Calculated properties

HSE06 predicts that interstitial Mg in amorphous ZrO2 (remark: this method failed its lab check; a learned potential made the glass; the carrier often lies away from the defect) has a standard deviation over sites of the transition level above valence band (+2/+1) of 0.20 eV and a standard deviation over sites of the transition level above valence band (+1/0) of 0.17 eV.

HSE06 gives O_i in indium-oxygen glass (40 at.% In and 60 at.% O) (remark: this method failed its lab check; a learned potential made the glass) a standard deviation over sites of the transition level above valence band (+1/0) of 0.32 eV, a standard deviation over sites of the transition level above valence band (-1/-2) of 0.17 eV and a standard deviation over sites of the transition level above valence band (0/-2) of 0.17 eV.

HSE06 gives Ni on Al's site in amorphous AlN (remark: this method failed its lab check in oxides; a learned potential made the glass) a standard deviation over sites of the transition level above valence band (0/-1) of 0.22 eV and a standard deviation over sites of the transition level above valence band (-1/-2) of 0.55 eV.

HSE06 gives La_Al in aluminum-nitrogen-oxygen glass (42.9 at.% Al, 14.3 at.% N and 42.9 at.% O) (remark: this method failed its lab check in oxides; a learned potential made the glass; the carrier often lies away from the defect) a standard deviation over sites of the transition level above valence band (+1/0) of 0.40 eV.

HSE06 gives Cu_i in gallium-oxygen glass (40 at.% Ga and 60 at.% O) (remark: this method failed its lab check; a learned potential made the glass; often metastable) a standard deviation over sites of the transition level above valence band (+1/-1) of 0.35 eV.

HSE06 predicts that N_O in hafnium-silicon-nitrogen-oxygen glass (18.2 at.% Hf, 18.2 at.% Si, 18.2 at.% N and 45.5 at.% O) (remark: this method failed its lab check in oxides; a learned potential made the glass) has a standard deviation over sites of the transition level above valence band (0/-1) of 0.45 eV.

HSE06 gives interstitial Br in amorphous Zr2Al2O7 (remark: this method failed its lab check; a learned potential made the glass) a standard deviation over sites of the transition level above valence band (+1/0) of 0.35 eV, a standard deviation over sites of the transition level above valence band (0/-1) of 0.36 eV and a standard deviation over sites of the transition level above valence band (+1/-1) of 0.32 eV.